Computed values

Formula  Space group  Functional  Result
ZrSSe  P3m1  rVV10  cell volume V 220.7 Å³; number of atoms in the cell 9
BaAu2AlSn intermetallic  P4/nmm  PBEsol  unit cell volume 238.6 Å³; number of formula units Z 2
BeZrIrAl intermetallic  P-42m  PBEsol  volume of the unit cell (16 atoms) 239.2 Å³
niobium nickel silicide (NbNi2Si3)  Cm  MS-B86bl  unit cell volume 168.8 Å³; number of atoms in the cell 12; volume per atom 14.06 Å³
MgCu4In intermetallic  F-43m  r2SCAN  volume of the unit cell (24 atoms) 340.8 Å³
Bi4GeS7  P2_1/m  vdW-DF-cx  unit cell volume (Z = 2) 578.4 Å³
LiMg3  Fm-3m  r2SCAN  unit cell volume 341.3 Å³; number of atoms in the cell 16; volume per atom 21.33 Å³
Ra2AsI  R-3m  r2SCAN+D3(BJ)-ATM  unit-cell volume (hexagonal axes, 12 atoms) 545.0 Å³
hexagonal CdSe  -  MACE-MPA-0 (machine-learned potential)  unit cell volume (4 atoms) 121.2 Å³; volume per atom 30.30 Å³
zirconium ruthenium aluminum carbide (ZrRu6AlC2)  P4/mmm  r2SCAN  unit cell volume 131.1 Å³; number of atoms in the cell 10
strontium fluoride (SrF)  P4/nmm  vdW-DF3-opt2  volume of the unit cell (Z = 2) 106.2 Å³
titanium molybdenum rhenium selenide (TiMoReSe6)  Cm  r2SCAN+rVV10  conventional cell volume (18 atoms) 375.2 Å³; volume per atom 20.84 Å³
Zr2SeS3  R-3m  r2SCAN+rVV10  conventional cell volume (hexagonal axes) 864.7 Å³; number of atoms in the cell 36
rubidium calcium nickel chloride (Rb2CaNiCl6)  R-3m  r2SCAN+U+rVV10  unit cell volume (hexagonal axes) 1604 Å³; number of formula units Z 6; volume per atom 26.74 Å³
CdInGa4 intermetallic  I-4m2  HSE06  cell volume V (Z = 2) 255.6 Å³
AcGaO3  Pm-3m  HSE06  unit-cell volume (Z = 1) 60.85 Å³